Computed values

Compound  Space group  Method  Result
hexagonal Th3NbSn3Sb2  P63/mcm  r²SCAN  unit cell volume 481.9 Å³; number of atoms in the cell 18
rhombohedral Al2O3  R3m  PET-MAD-S 1.6 (machine-learned potential)  unit-cell volume (hexagonal axes) 135.9 Å³; number of atoms in the cell 15
trigonal Na2LiLaV2O8  P-3m1  r²SCAN  unit-cell volume 177.1 Å³; number of atoms in the cell 14
rhombohedral SrLa2SnO6  R3  PBEsol+D3  cell volume (hexagonal axes) 466.9 Å³; number of atoms in the cell 30
rock-salt InAs  Fm-3m  GGA-PBEsol  unit-cell volume (Z = 4) 179.6 Å³; volume per atom 22.45 Å³
trigonal Pb2SrS3  P-3m1  MS0  unit cell volume 162.7 Å³; number of formula units Z 1; volume per atom 27.12 Å³
orthorhombic CaCO3  Pnma  PET-MAD-S 1.6 (machine-learned potential)  cell volume V (20 atoms) 249.1 Å³
tetragonal ScTiP2  P4/mmm  rev-vdW-DF2  cell volume (4 atoms) 67.21 Å³; volume per atom 16.80 Å³
NdFeO3  Pnma  RPBE  unit-cell volume (20 atoms) 249.8 Å³; volume per atom 12.49 Å³
HfTaNb2O8  C2/m  GGA-PBEsol  unit cell volume (24 atoms) 285.4 Å³
tetragonal YSiGeNbS8  I-4m2  LDA  unit cell volume 504.3 Å³; number of formula units Z 2; volume per atom 21.01 Å³
hexagonal Mg6RuIn2  P-62m  vdW-DF-cx  cell volume V (9 atoms) 190.0 Å³; volume per atom 21.12 Å³